r2SCAN+rVV10 with HSE06 band edges predicts that a film of monoclinic BiVO4(010) on Bi2TeO6(010) has a valence offset (film less substrate) of 0.526 eV and a conduction offset (film less substrate) of 0.699 eV.
r2SCAN+rVV10 with HSE06 band edges predicts that P21/m TiS3(10-1) on P42/mnm MgF2(110), fit 2 has a valence offset (film less substrate) of 5.80 eV and a conduction offset (film less substrate) of -2.74 eV.
r2SCAN+rVV10 with HSE06 band edges gives C2/c BiO2(11-1) on P-4m2 HgCdTe2(001) [zincblende (100)] a valence offset (film less substrate) of -1.88 eV and a conduction offset (film less substrate) of 0.00148 eV.
r2SCAN+rVV10 with HSE06 band edges predicts that a film of GaAs(110) on B(11-20), lattice match 2 has a valence offset (film less substrate) of -0.730 eV and a conduction offset (film less substrate) of -1.48 eV.
r2SCAN+rVV10 gives a film of InGaP2(112) [zincblende (110)] on Si(110), lattice match 2 (remark: not checked against measurements) a valence offset (film less substrate) of -0.19 eV and a conduction offset (film less substrate) of 0.45 eV.
r2SCAN+rVV10 with HSE06 band edges predicts that a film of PrSF(001) on AlInAs2(100) [zincblende (110)] (remark: 4f levels left out) has a valence offset (film less substrate) of -2.14 eV and a conduction offset (film less substrate) of -1.47 eV.
r2SCAN+rVV10 with HSE06 band edges gives a film of PbSe(111) on GeSb2Te4(0001) a valence offset (film less substrate) of 0.391 eV and a conduction offset (film less substrate) of 0.474 eV.
r2SCAN+rVV10 with HSE06 band edges predicts that Pnma Bi2S3(100) on P31c Si3N4(10-10) has a valence offset (film less substrate) of 0.0582 eV and a conduction offset (film less substrate) of -4.46 eV.
DFT-HSE06 predicts that a film of AlGaAs2(112) [zincblende (110)] on ZnGeAs2(110), lattice match 2 (remark: not checked against measurements) has a valence offset (film less substrate) of -0.33 eV and a conduction offset (film less substrate) of 0.39 eV.
r2SCAN+rVV10 with HSE06 band edges gives a film of BaPdS2(010) on TiO2(101) (P4_2/mnm) a valence offset (film less substrate) of 2.00 eV and a conduction offset (film less substrate) of -0.17 eV.
r2SCAN+rVV10 with HSE06 band edges predicts that a film of AgCu2PS4(110) on ScAlN2(100) [wurtzite (11-20)] has a valence offset (film less substrate) of -0.24 eV and a conduction offset (film less substrate) of -1.96 eV.
r2SCAN+rVV10 with HSE06 band edges gives a film of cubic PbTiO3(100) on cubic ZnS(100) a valence offset (film less substrate) of -0.246 eV and a conduction offset (film less substrate) of -0.943 eV.